First-principles data

Ga2GeO5 [No. 2], spin-restricted by r²SCAN => calculated density 5.69 g cm⁻³, energy of cohesion 4.84 eV per atom; vs experiment: Ga2GeO5 (Pnnm): density 4.98 g/cm³
TbAgPd6O8 [No. 200] by r²SCAN => calculated density 8.89 g cm⁻³, energy above the convex hull of competing phases 17 meV per atom
Na2TaWO6 [No. 148] by r²SCAN => calculated density 7.20 g cm⁻³, energy above the convex hull of competing phases 22 meV per atom, energy of cohesion 6.09 eV per atom, DOS at the Fermi level 0.17 per eV per atom
Ag3Cu3P2S8 [No. 1] by r²SCAN+rVV10 => calculated density 4.57 g cm⁻³, energy above the convex hull of competing phases 6 meV per atom, energy of cohesion 3.66 eV per atom
Ir2MoGa [No. 139] by GGA-PBEsol => calculated density 15.93 g cm⁻³, energy above the convex hull of competing phases 184 meV per atom, DOS at the Fermi level 0.92 per eV per atom
NiIrSbO6 [No. 102] by r²SCAN+U => calculated density 7.97 g cm⁻³, energy above the convex hull of competing phases 34 meV per atom
amorphous Ge34Si10Se39.2Te16.8 by a learned potential => mass density (ρ) 4.463 g cm⁻³, atomic density 33.642 atoms/nm³, mean coordination number 2.897
KSrLaTi2ReO9 [P3m1] by r²SCAN+U => calculated density 6.30 g cm⁻³, energy above the convex hull of competing phases 49 meV per atom
AuLi8 [No. 139] by r²SCAN => calculated density 2.639 g cm⁻³, average nearest-neighbor distance 2.770 Å, lattice constant a 8.839 Å, lattice parameter c 4.066 Å, mean Li-site bond distance (CN = 12) 2.941 Å
Ra8Y4CuMo3O24 [I4/mmm] by r²SCAN+U+rVV10 => calculated density 7.90 g cm⁻³, energy above the convex hull of competing phases 18 meV per atom
S-Te-Ge-As glass (29 at.% Te, 24 at.% Ge and 15 at.% As, balance S) by r²SCAN+rVV10 (remark: a learned potential made the glass) => mass density (ρ) 4.23 g cm⁻³
Si-Y-O glass (cation ratio Si:Y = 76:24) by r²SCAN+rVV10 (remark: a learned potential made the glass) => mass density (ρ) 2.910 g cm⁻³, Young's modulus 69.236 GPa, mean coordination of the cations 4.525, average bond length 1.845 Å, formation energy E_f -3.154 eV per atom
Al4V2O9 [No. 165] by r²SCAN+U => calculated density 4.31 g cm⁻³, energy above the convex hull of competing phases 36 meV per atom
Ga2AlSbTe6 [No. 1], spin-restricted by r²SCAN+rVV10 => calculated density 5.39 g cm⁻³, energy of cohesion 3.10 eV per atom
amorphous Zr79Si21 oxide by r²SCAN+rVV10 (remark: a learned potential made the glass) => mass density (ρ) 4.884 g cm⁻³, Young's modulus 120.077 GPa, mean coordination of the cations 5.930, average bond length 2.063 Å, formation energy E_f -3.494 eV per atom
VCr3Si8 [No. 123] by r²SCAN => calculated density 5.04 g cm⁻³, energy above the convex hull of competing phases 27 meV per atom, energy of cohesion 4.66 eV per atom, DOS at the Fermi level 0.22 per eV per atom
MgZn2Al3Sb3Te3 [No. 8] by GGA-PBEsol => calculated density 4.615 g cm⁻³, average nearest-neighbor distance 2.648 Å, lattice constant a 7.562 Å, unit-cell parameter b 13.11 Å, lattice parameter c 7.576 Å, conventional-cell β 109.4 °
Ge-Se-Sb glass (30 at.% Se and 25 at.% Sb, balance Ge) by r²SCAN+rVV10 (remark: a learned potential made the glass) => mass density (ρ) 5.313 g cm⁻³, Young's modulus 39.185 GPa, mean coordination number 3.220, average bond length 2.585 Å, formation energy E_f 0.004 eV per atom
VWN2 [No. 25] by r²SCAN => calculated density 11.56 g cm⁻³, average nearest-neighbor distance 2.119 Å, lattice constant a 2.761 Å, unit-cell parameter b 2.817 Å, lattice parameter c 4.853 Å, mean V-site bond distance (CN = 6) 2.116 Å
Pd2SnBi [No. 59] by r²SCAN+rVV10 => calculated density 10.67 g cm⁻³, energy above the convex hull of competing phases 18 meV per atom, energy of cohesion 4.13 eV per atom, DOS at the Fermi level 0.47 per eV per atom
amorphous La54Hf24Al22 oxynitride with 48% N by r²SCAN+rVV10 (remark: a learned potential made the glass) => mass density (ρ) 6.64 g cm⁻³
La2Cu4Zn3In [P-4m2] by r²SCAN => calculated density 7.37 g cm⁻³
As2S9 [P321] by r²SCAN+rVV10 => calculated density 1.57 g cm⁻³, energy of cohesion 3.06 eV per atom
Hf3C2Sb2 [No. 164] by GGA-PBEsol => calculated density 10.17 g cm⁻³, energy above the convex hull of competing phases -4 meV per atom, DOS at the Fermi level 0.18 per eV per atom